First-principles data

Crystal, Symmetry, System, Functional, Remark, max. power factor/τ (T = 300 K) [×10¹⁰ W/(m K² s)], max. power factor/τ (T = 600 K) [×10¹⁰ W/(m K² s)], max. power factor/τ (T = 900 K) [×10¹⁰ W/(m K² s)]
Ag2AuAsS4, "I-4, no. 82", p-type transport, r²SCAN + spin-orbit coupling, "The undoped crystal's own electrons and holes change the coefficient by 10 μV/K or more up to 10¹⁸ per cm³ at 300 K, up to 10¹⁹ at 600 K and up to 10²⁰ at 900 K, and the second set's often at heavier doping and lower temperature too. Those values, of which some even have their sign reversed, hang on the gap, and on giving electrons and holes the same relaxation time. r2SCAN usually makes a gap too narrow. HSE06 gives these bands a gap of 0.83 eV", 33, 59, 67
tetragonal Rb2TeBr6, "I4/m, no. 87", n-type carriers, HSE06 + spin-orbit coupling, -, 11, 26, 34
Ba3MoO6, R-3, holes, HSE06 + spin-orbit coupling, "The holes are so heavy that they may hop rather than move in bands, which the calculation assumes", 9.1, 14, 15
hexagonal La(OH)3, P63/m, electrons, r²SCAN + spin-orbit coupling, -, 3.2, 8.4, 14
Ba2PdO3, "Immm, no. 71", n-type carriers, r²SCAN + spin-orbit coupling, "The undoped crystal's own electrons and holes change the coefficient by 10 μV/K or more up to 10¹⁸ per cm³ at 300 K, up to 10¹⁹ at 600 K and up to 10²⁰ at 900 K, and the second set's often at heavier doping and lower temperature too. Those values hang on the gap, and on giving electrons and holes the same relaxation time. r2SCAN usually makes a gap too narrow. HSE06 gives these bands a gap of 1.70 eV", 15, 43, 66
Zn2TeS, P-4m2, holes, r²SCAN + spin-orbit coupling, -, 11, 45, 80
cobaltite (CoAsS), -, p-type transport, HSE06 + spin-orbit coupling, -, 32, 87, 130
MgWO4, "P2/c, no. 13", n-type carriers, r²SCAN + spin-orbit coupling, -, 11, 24, 30